Computed values

1. LiSbSe$_{2}$ (#8): r2SCAN formation energy -0.7 eV per atom
2. RuLaSr2O6 (P21): r2SCAN formation energy -2.6 eV per atom
3. Zn2GaSe3Br (Pm): r²SCAN+rVV10 formation energy -0.8 eV per atom
4. NaMn$_{2}$F$_{7}$ (#15): r²SCAN+U formation energy -2.8 eV per atom
5. CuAu$_{2}$TaSe$_{4}$ (#111): PBE formation energy -0.4 eV per atom
6. CsRb$_{5}$O$_{3}$ (#38): r2SCAN formation energy -1.0 eV per atom
7. YNbGeH (I4/mmm): PBEsol formation energy -0.7 eV per atom
8. U$_{4}$ZrTi (#47): r2SCAN formation energy 0.0 eV per atom